Computed values

When P6/mmm MgB2(0001) on Fm-3m Na2O(111), fit 2 is calculated with r²SCAN+rVV10, the shortest distance across is 2.66 Å.
We ran r²SCAN+rVV10 on Pmmn Cu3Al(100) on Pnma PbCl2(001) and found that its shortest distance across is 2.49 Å and its interface dipole is 0.82 eV.
We ran r²SCAN+rVV10 on a trigonal GeO₂(011̄1)/Ca₄Bi₂O(001) stack, coincidence cell 2 and found that its shortest distance across is 2.22 Å.
We ran r²SCAN+rVV10 on a Ta(110)/Tb₂O₂Te(101) stack and found that its shortest distance across is 2.14 Å and its interface dipole is 3.50 eV.
When a K(100)/Bi₂TeO₅(100) stack is calculated with r²SCAN+rVV10, the shortest distance across is 2.63 Å and the interface dipole is -0.65 eV.
We ran r²SCAN+rVV10 on a Ni(100)/SrTiO₃(100) stack and found that its shortest distance across is 1.95 Å and its interface dipole is 0.896 eV.
We ran r²SCAN+rVV10 on P-3m1 NiTe2(0001) on P-1 HfZrO4(101) [baddeleyite (-101)] and found that its shortest distance across is 2.23 Å and its interface dipole is -0.0686 eV.
When a Hf(0001)/LaYO₃(100) stack is calculated with r²SCAN+rVV10, the shortest distance across is 2.02 Å and the interface dipole is 2.77 eV.
When a VNi₃(001)/MgTa₂O₆(101) stack is calculated with r²SCAN+rVV10, the shortest distance across is 1.84 Å and the interface dipole is 0.672 eV.
We ran r²SCAN+rVV10 on a SiO₂(100) [P4₁2₁2]/trigonal GeO₂(101̄1) stack and found that its shortest distance across is 1.61 Å.
We ran r²SCAN+rVV10 on a TiN(100)/CaO₂(001) stack and found that its shortest distance across is 1.71 Å and its interface dipole is 0.0416 eV.
We ran r²SCAN+rVV10 on a Rh(100)/Cu₂CdGeTe₄(001) stack and found that its shortest distance across is 2.55 Å and its interface dipole is 0.465 eV.
We ran r²SCAN+rVV10 on a K(110)/cubic ZnS(110) stack and found that its shortest distance across is 3.16 Å and its interface dipole is -1.97 eV.
We ran r²SCAN+rVV10 on Pmmn Cu3Sn(100) on F-43m AlSb(110) and found that its shortest distance across is 2.45 Å and its interface dipole is 0.32 eV.
When a ThNi₂(0001)/t-HfO₂(101) stack is calculated with r²SCAN+rVV10, the shortest distance across is 1.91 Å and the interface dipole is 0.349 eV.
When a ScAl₃(110)/Ca₃PN(110) stack is calculated with r²SCAN+rVV10, the shortest distance across is 1.84 Å and the interface dipole is 3.00 eV.
When a TiAl(110)/Sb₂AsS₂(201̄) stack is calculated with r²SCAN+rVV10, the shortest distance across is 2.28 Å and the interface dipole is -0.21 eV.
When a WSi₂(001)/AlGaN₂(010) [wurtzite (10-10)] stack is calculated with r²SCAN+rVV10, the shortest distance across is 1.79 Å and the interface dipole is 0.569 eV.
When Im-3m Nb(110) on P-4m2 InGaAs2(112) [zincblende (110)] is calculated with r²SCAN+rVV10, the shortest distance across is 2.58 Å and the interface dipole is 0.26 eV.
When a Ta₂AlC(0001)/CdTe(110) stack is calculated with r²SCAN+rVV10, the shortest distance across is 2.74 Å and the interface dipole is 1.17 eV.
When a NbSe₂(0001)/Co₂MnGa(111) stack is calculated with r²SCAN+rVV10, the shortest distance across is 2.27 Å.
We ran r²SCAN+rVV10 on Fm-3m TiN(100) on R3m InSe(0001) and found that its shortest distance across is 3.03 Å and its interface dipole is -1.33 eV.
When a BaNbO₃(111)/Bi₂Te₃(0001) stack is calculated with r²SCAN+rVV10, the shortest distance across is 2.66 Å.
We ran r²SCAN+rVV10 on a Ti₂Se(100)/MnF₂(100) stack and found that its shortest distance across is 2.10 Å and its interface dipole is -0.29 eV.
When a TaSi₂(0001)/InAs(110) stack is calculated with r²SCAN+rVV10, the shortest distance across is 2.35 Å and the interface dipole is 0.09 eV.
When a Fe(110)/CuGaTe₂(110) stack is calculated with r²SCAN+rVV10, the shortest distance across is 2.38 Å and the interface dipole is 0.706 eV.
We ran r²SCAN+rVV10 on a Zr(0001)/hexagonal BN(0001) stack and found that its shortest distance across is 2.38 Å and its interface dipole is 1.34 eV.
When Pm-3m ZrIr3(100) on Fm-3m MgSe(100) is calculated with r²SCAN+rVV10, the shortest distance across is 2.64 Å and the interface dipole is 0.545 eV.
When a WSi₂(001)/LiCl(100) stack is calculated with r²SCAN+rVV10, the shortest distance across is 2.89 Å and the interface dipole is 0.59 eV.
We ran r²SCAN+rVV10 on a TiAl(101)/Gd₃GaO₆(110) stack and found that its shortest distance across is 1.87 Å and its interface dipole is 1.94 eV.
When a Ca(110)/KErTe₂(101̄4) stack is calculated with r²SCAN+rVV10, the shortest distance across is 3.08 Å and the interface dipole is -0.14 eV.
We ran r²SCAN+rVV10 on I4/mmm In(001) on Cmc21 Ag2GeS3(110) and found that its shortest distance across is 2.58 Å and its interface dipole is -1.06 eV.